{"formula": "Ta4CS5", "sg": "C2/m", "xc": "r²SCAN", "L* value": 74, "colour parameter a*": -1, "yellowness (b*)": 2, "chroma C*": 2}
{"formula": "ordered Cd0.8Zn0.2S", "sg": "R3m", "case": "sodium at the cadmium position", "xc": "r²SCAN+rVV10, against HSE06's band edges", "remark": "with a trapped carrier that spread in a larger cell", "E_A − E_V [eV]": 0.49, "distance of the deepest charge transition level from the closer band edge [eV]": 0.49}
{"formula": "Bi2O4Zn", "sg": "C2/m", "case": "p-type transport", "xc": "r²SCAN + SOC", "Seebeck coefficient S at T = 900 K and doping concentration 1e+18 cm⁻³ [uV/K]": 715, "Seebeck coefficient S at T = 900 K and doping concentration 1e+19 cm⁻³ [uV/K]": 517, "Seebeck coefficient S at T = 900 K and doping concentration 1e+20 cm⁻³ [uV/K]": 323, "Seebeck coefficient S at T = 900 K and doping concentration 1e+21 cm⁻³ [uV/K]": 156}
{"formula": "CrF6H2K", "sg": "C2/c", "xc": "r²SCAN+U", "distance to the convex hull [meV/atom]": 38, "mass density [g/cm³]": 2.64}
{"formula": "AlFeMn2Ti2 (110)", "sg": "Cmcm", "xc": "r²SCAN", "surface energy [J m-2]": 2.1}
{"formula": "PtSSe3Ti", "sg": "P3m1", "xc": "LDA", "theoretical energy band gap [eV]": 0.0}
{"formula": "K2NpO6Ta", "sg": "Fm-3m", "xc": "r²SCAN+U", "maximum sphere-projected spin moment [μB]": 1.84}
{"formula": "GeO4W", "sg": "P-421m", "xc": "MACE-MPA-0 (machine-learned potential)", "bulk modulus K [GPa]": 181}
{"formula": "Fe3Mn2Ni6Pd", "sg": "Pmm2", "xc": "TM", "magnetic moment per atom [Bohr magnetons per atom]": 1.3}
{"formula": "CuNbSe2", "sg": "Pnma", "case": "spin polarization neglected", "xc": "r²SCAN+rVV10", "mass density [g/cm³]": 6.96, "energy of cohesion [eV/atom]": 4.76, "DOS at the Fermi level [per eV per atom]": 0.026}
{"formula": "La3N11Si6", "sg": "P4bm", "case": "inner-shell 2p electrons of Si atoms, reference: silicon, in space group 227", "xc": "r²SCAN", "binding energy below the valence band edge [eV]": 99.69, "shift in binding energy [eV]": 0.90, "initial-state CLS [eV]": -0.42, "final-state relaxation component of ΔBE [eV]": 1.32}
{"formula": "CdRu3W3", "sg": "Cm", "xc": "r²SCAN", "formation energy from the elements [eV/atom]": 0.0}
{"formula": "TiNb2V2B6", "sg": "Cmmm", "xc": "r²SCAN", "bare plasma frequency ω_pl [eV]": 3.53, "rms band velocity at the Fermi level [×10⁵ m/s]": 4.57, "ρλ [×10⁻¹⁶ Ω m²]": 19.2, "smallest intraband plasma frequency [eV]": 3.29, "maximum plasma frequency [eV]": 3.68, "electrical resistivity times electron mean free path (ρ·λ) for transport along the best axis [×10⁻¹⁶ Ω m²]": 17.0}
{"formula": "Al50N50 glass (at.%)", "case": "carbon interstitial, site-averaged", "xc": "HSE06", "remark": "this method missed its lab check in oxides; a learned potential made the glass; only 2 of 6 sites gave a value", "vertical defect level above E_v, charge state 0 to -1 [eV]": 3.76, "vertical trap depth below the conduction band edge for q = 0 → -1 [eV]": -0.22}
{"formula": "FMgSbSr", "sg": "P4/nmm", "case": "300 K", "xc": "r²SCAN", "lattice thermal conductivity κ_L in the a direction [W m⁻¹ K⁻¹]": 3.7, "κ_L,b [W m⁻¹ K⁻¹]": 3.7, "κ_lat (c axis) [W m⁻¹ K⁻¹]": 2.3}
{"formula": "Cs3NpO4(OH)2·3H2O", "sg": "C2/c", "case": "(11-1) surface, ending in H over 2 Cs, CsO2, O, OH, 2 H, O3H, H, H and O2H", "xc": "r²SCAN", "E_SS − E_V (filled surface states) [eV]": 0.10, "tensile surface stress τ averaged over in-plane directions [N/m]": 0.3}
{"formula": "ordered Hf2.5Ti0.5Ru2", "sg": "P4/mmm", "xc": "r²SCAN", "d ln M/d ln V": 0.14, "bulk modulus [GPa]": 169}
{"formula": "Pd6SbV", "sg": "Fm-3m", "xc": "r²SCAN", "mass density [g/cm³]": 10.88, "formation energy with respect to competing phases [meV/atom]": 36, "energy of cohesion [eV/atom]": 4.29, "DOS at the Fermi level [per eV per atom]": 0.25}
{"formula": "CrMoV2", "sg": "R-3m", "xc": "r²SCAN", "imaginary part of the dielectric constant due to interband transitions at 0.5 eV": 80, "imaginary part of the dielectric constant due to interband transitions at 0.75 eV": 52, "imaginary part of the dielectric constant due to interband transitions at 1 eV": 56, "imaginary part of the dielectric constant due to interband transitions at 1.25 eV": 43, "imaginary part of the dielectric constant due to interband transitions at 1.5 eV": 28, "imaginary part of the dielectric constant due to interband transitions at 2 eV": 31}
{"formula": "Hf2Se8SnZr", "sg": "C2/m", "xc": "rev-vdW-DF2", "mass density [g/cm³]": 6.368, "mean nearest-neighbour distance [angstrom]": 2.688, "length of lattice vector a [angstrom]": 13.14, "b-axis lattice constant [angstrom]": 7.574, "c-axis lattice parameter [angstrom]": 7.651, "β angle of the conventional unit cell [deg]": 124.8}
{"formula": "thallium bismuth selenide (TlBiSe2)", "sg": "P4/mmm", "xc": "r²SCAN+rVV10", "theoretical energy band gap [eV]": 0.0}
{"formula": "CeRu2Si2", "sg": "I4/mmm", "xc": "vdW-DF2", "formation energy from the elements [eV/atom]": -0.7}
{"formula": "Al3V12W", "sg": "Pmmm", "xc": "r²SCAN", "maximum sphere-projected spin moment [μB]": 0.44}
{"formula": "Al2Cs3F9", "sg": "P63/mmc", "xc": "r²SCAN", "ε_s": 6}
{"formula": "Bi2Cu2O4Te2Y", "sg": "I4/mmm", "xc": "r²SCAN+D3(BJ)", "theoretical energy band gap [eV]": 0.0}
{"formula": "Ti5Si3(10-11) film on Si(001) substrate, Sc on the Ti site at the interface", "case": "0.56×10¹⁴ cm⁻²", "xc": "r²SCAN", "remark": "the contact is strongly strained; an idealized interface; this method failed its lab check", "energy to transfer the dopant from the Ti5Si3 interior to the interface [eV]": -0.76}
{"formula": "C2ClN2NiRb", "sg": "I4/mmm", "case": "neutral chlorine-on-nitrogen antisite, 28-atom simulation cell, with respect to the elemental phases", "xc": "r²SCAN+rVV10", "energy of formation [eV]": 5.5}
{"formula": "CuAu-type copper indium sulfide", "case": "titanium at the indium position, 1 of 8 replaced", "xc": "HSE06", "remark": "doubtful: it includes the strain energy of another functional's geometry", "ΔE_sub [eV]": -1.6}
{"formula": "NbO8TiV2", "sg": "P2/m", "case": "at 7.5 GPa", "xc": "LDA", "magnetic moment per atom [Bohr magnetons per atom]": 0.2}
{"formula": "Ba4BiBr3", "sg": "Cmmm", "xc": "r²SCAN+rVV10", "imaginary part of the dielectric constant due to interband transitions at 3 eV": 3.6, "imaginary part of the dielectric constant due to interband transitions at 5 eV": 3.1}
{"formula": "C33H24N4", "sg": "P1", "xc": "HSE06", "theoretical min. direct gap [eV]": 3.04, "theoretical band gap including spin-orbit coupling [eV]": 2.74}
{"formula": "Ba8H2OSb4", "sg": "I4/mmm", "case": "121Sb Mössbauer spectrum", "xc": "r²SCAN+rVV10", "site-averaged isomer shift δ_IS (rel. to InSb) [mm/s]": 1.27}